PBEsol+DMFT predicts that Mn3B4 (space group Immm) (external pressure of 16 GPa) has an electronic specific heat coefficient of 74.06 mJ/(mol K²).